{"compound": "MoCrO₄", "space_group": "I4₁md", "method": "r2SCAN+U", "unit cell volume (24 atoms) [Å³]": 254.4}
{"compound": "ReK₂Br₆", "space_group": "P2₁/c", "method": "GGA-PBE", "cell volume [Å³]": 621.0, "number of atoms in the cell": 18}
{"compound": "Pb2Sn2SeTe3", "space_group": "R3m", "method": "rev-vdW-DF2", "unit cell volume (hexagonal axes) [Å³]": 768.2, "number of atoms in the cell": 24}
{"compound": "Zn₂GeHfO₆", "space_group": "R3", "method": "AM05", "cell volume (hexagonal axes) [Å³]": 319.9, "number of atoms in the cell": 30}